First-principles data

r2SCAN+rVV10 run on monoclinic ZnHgNa₂As₂ [P2₁/m, #11] finished: total spin moment = 0.00 μB/formula unit
PBE run on tetragonal Al₈Mn₄Y [I4/mmm, #139] finished: total spin moment = 0.00 μB/formula unit
PBEsol run on FeCo2NiB2 [Cm] (remark: another spin order may be lower) finished: total spin moment = 4.03 μB/formula unit
PBEsol+U run on rhombohedral ULiO₃ [R-3c, #167] (remark: another spin order may be lower) finished: total spin moment = 1.0 μB/formula unit
r2SCAN run on monoclinic ZnCoLa₃ [C2/m, #12] finished: total spin moment = 0.00 μB/formula unit
r2SCAN run on monoclinic CuTc₇Si₁₃ [Cc, #9] finished: total spin moment = 0.00 μB/formula unit
PBEsol run on D019 TiCo3 [P63/mmc] finished: total spin moment = 2.73 μB/formula unit
r2SCAN+rVV10 run on orthorhombic Bi₂S₅ [Ama2, #40] finished: total spin moment = 0.00 μB/formula unit
r2SCAN+rVV10 run on CuAl3PN5 [C2221] finished: total spin moment = 0.00 μB/formula unit
r2SCAN+U run on ZnPdV2O6 [P2/m] (remark: the magnetic order is undecided) finished: total spin moment = 0.00 μB/formula unit
r2SCAN+rVV10 run on tetragonal Co₂I₃Cl [P4₂nm, #102] finished: total spin moment = 0.00 μB/formula unit
PBEsol run on monoclinic VTiHf₂O₈ [C2/m, #12] (remark: another spin order may be lower) finished: total spin moment = 1.00 μB/formula unit